Calculated properties

Boltzmann equation in r²SCAN+rVV10 predicts that tetragonal AlAs3In2 (I-4m2, no. 119) has a wave-like tunneling fraction of the lattice thermal conductivity at 300 K from the Boltzmann transport equation with r2SCAN of 0.43 %, a lattice thermal conductivity anisotropy ratio κ_max/κ_min at 300 K (BTE, r2SCAN) of 1.58, a minimum principal component of κph(300 K) from the BTE at the r²SCAN level of 12.76 W/(m K), an average relative linewidth ⟨Γ/ω⟩ at 300 K from the r2SCAN phonon Boltzmann equation of 0.65 % and an average lattice thermal conductivity at 300 K (r2SCAN+rVV10) of 17.73 W/(m K).
Boltzmann equation in r²SCAN gives monoclinic AsCd2P3Sn2 (C2, no. 5) a wave-like tunneling fraction of the lattice thermal conductivity at 300 K from the Boltzmann transport equation with r2SCAN of 0.42 %, a lattice thermal conductivity anisotropy ratio κ_max/κ_min at 300 K (BTE, r2SCAN) of 1.15, a minimum principal component of κph(300 K) from the BTE at the r²SCAN level of 11.35 W/(m K), an average relative linewidth ⟨Γ/ω⟩ at 300 K from the r2SCAN phonon Boltzmann equation of 0.89 % and an average κL at 300 K (BTE, r2SCAN) of 12.29 W/(m K).
Boltzmann equation in r²SCAN predicts that monoclinic AsBaGeSbSn (Pm, no. 6) has a wave-like tunneling fraction of the lattice thermal conductivity at 300 K from the Boltzmann transport equation with r2SCAN of 17.85 % and an average relative linewidth ⟨Γ/ω⟩ at 300 K from the r2SCAN phonon Boltzmann equation of 2.37 %.
Boltzmann equation in r²SCAN gives monoclinic CaGeO5Ti (C2/c, no. 15) a wave-like tunneling fraction of the lattice thermal conductivity at 300 K from the Boltzmann transport equation with r2SCAN of 36.06 %, a lattice thermal conductivity anisotropy ratio κ_max/κ_min at 300 K (BTE, r2SCAN) of 1.41, a minimum principal component of κph(300 K) from the BTE at the r²SCAN level of 2.10 W/(m K), an average relative linewidth ⟨Γ/ω⟩ at 300 K from the r2SCAN phonon Boltzmann equation of 6.42 %, an average κL at 300 K (BTE, r2SCAN) of 2.59 W/(m K) and an average lattice thermal conductivity at 300 K for a grain size of 20 nm (r2SCAN) of 2.26 W/(m K).
Boltzmann equation in r²SCAN predicts that OsGe (P213) has a wave-like tunneling fraction of the lattice thermal conductivity at 300 K from the Boltzmann transport equation with r2SCAN of 0.96 %, a lattice thermal conductivity anisotropy ratio κ_max/κ_min at 300 K (BTE, r2SCAN) of 1.00, a minimum principal component of κph(300 K) from the BTE at the r²SCAN level of 9.03 W/(m K), an average relative linewidth ⟨Γ/ω⟩ at 300 K from the r2SCAN phonon Boltzmann equation of 0.70 % and a Tr(κL)/3 (r2SCAN, T = 300 K) of 9.03 W/(m K).
Boltzmann equation in r²SCAN gives Lu2WO6 (P2/c) a wave-like tunneling fraction of the lattice thermal conductivity at 300 K from the Boltzmann transport equation with r2SCAN of 9.65 %, a lattice thermal conductivity anisotropy ratio κ_max/κ_min at 300 K (BTE, r2SCAN) of 1.30, a minimum principal component of κph(300 K) from the BTE at the r²SCAN level of 4.38 W/(m K), an average relative linewidth ⟨Γ/ω⟩ at 300 K from the r2SCAN phonon Boltzmann equation of 1.95 % and a Tr(κL)/3 (r2SCAN, T = 300 K) of 5.1 W/(m K).
Boltzmann equation in r²SCAN predicts that rhombohedral AlB2O6Sc (R-3, no. 148) has a wave-like tunneling fraction of the lattice thermal conductivity at 300 K from the Boltzmann transport equation with r2SCAN of 1.79 %, a lattice thermal conductivity anisotropy ratio κ_max/κ_min at 300 K (BTE, r2SCAN) of 1.15, a minimum principal component of κph(300 K) from the BTE at the r²SCAN level of 19.77 W/(m K), an average relative linewidth ⟨Γ/ω⟩ at 300 K from the r2SCAN phonon Boltzmann equation of 0.84 % and an average κL at 300 K (BTE, r2SCAN) of 21.79 W/(m K).
Boltzmann equation in r²SCAN gives tetragonal CaGeN (P4/nmm, no. 129) a wave-like tunneling fraction of the lattice thermal conductivity at 300 K from the Boltzmann transport equation with r2SCAN of 2.52 % and an average relative linewidth ⟨Γ/ω⟩ at 300 K from the r2SCAN phonon Boltzmann equation of 1.73 %.
Boltzmann equation in r²SCAN+rVV10 gives AgCuMgSiTe4 (I-4) a wave-like tunneling fraction of the lattice thermal conductivity at 300 K from the Boltzmann transport equation with r2SCAN of 3.00 %, a lattice thermal conductivity anisotropy ratio κ_max/κ_min at 300 K (BTE, r2SCAN) of 1.36, a minimum principal component of κph(300 K) from the BTE at the r²SCAN level of 1.82 W/(m K), an average relative linewidth ⟨Γ/ω⟩ at 300 K from the r2SCAN phonon Boltzmann equation of 2.22 % and an average κL at 300 K (BTE, r2SCAN) of 2.26 W/(m K).
Boltzmann equation in r²SCAN predicts that tetragonal Al2GeS (I-42d, no. 122) has a wave-like tunneling fraction of the lattice thermal conductivity at 300 K from the Boltzmann transport equation with r2SCAN of 1.50 %, a lattice thermal conductivity anisotropy ratio κ_max/κ_min at 300 K (BTE, r2SCAN) of 1.06, a minimum principal component of κph(300 K) from the BTE at the r²SCAN level of 16.35 W/(m K), an average relative linewidth ⟨Γ/ω⟩ at 300 K from the r2SCAN phonon Boltzmann equation of 0.71 % and a Tr(κL)/3 (r2SCAN, T = 300 K) of 16.7 W/(m K).
Boltzmann equation in r²SCAN gives cubic RhSbTe (P213, no. 198) a wave-like tunneling fraction of the lattice thermal conductivity at 300 K from the Boltzmann transport equation with r2SCAN of 1.01 %, a lattice thermal conductivity anisotropy ratio κ_max/κ_min at 300 K (BTE, r2SCAN) of 1.00, a minimum principal component of κph(300 K) from the BTE at the r²SCAN level of 16.44 W/(m K), an average relative linewidth ⟨Γ/ω⟩ at 300 K from the r2SCAN phonon Boltzmann equation of 0.24 % and an average κL at 300 K (BTE, r2SCAN) of 16.44 W/(m K).
Boltzmann equation in r²SCAN+rVV10 predicts that tetragonal Cd4MgSe5 (I-4, no. 82) has a wave-like tunneling fraction of the lattice thermal conductivity at 300 K from the Boltzmann transport equation with r2SCAN of 2.55 %, a lattice thermal conductivity anisotropy ratio κ_max/κ_min at 300 K (BTE, r2SCAN) of 1.19, a minimum principal component of κph(300 K) from the BTE at the r²SCAN level of 3.78 W/(m K), an average relative linewidth ⟨Γ/ω⟩ at 300 K from the r2SCAN phonon Boltzmann equation of 2.10 % and an average κL at 300 K (BTE, r2SCAN) of 4.26 W/(m K).
Boltzmann equation in r²SCAN gives tetragonal CaO9Ti4 (P4/n, no. 85) a wave-like tunneling fraction of the lattice thermal conductivity at 300 K from the Boltzmann transport equation with r2SCAN of 11.01 %, a lattice thermal conductivity anisotropy ratio κ_max/κ_min at 300 K (BTE, r2SCAN) of 1.51, a minimum principal component of κph(300 K) from the BTE at the r²SCAN level of 4.08 W/(m K), an average relative linewidth ⟨Γ/ω⟩ at 300 K from the r2SCAN phonon Boltzmann equation of 1.46 % and a Tr(κL)/3 (r2SCAN, T = 300 K) of 5.46 W/(m K).